Simulation summary

Within r²SCAN, SrMnAuP (space group P4/nmm) is found to have a volume per atom of 21.7 Å³/atom.

monoclinic ZrCrAgS4 (space group #10) was studied in r²SCAN, where its volume per atom equals 20.6 Å³/atom.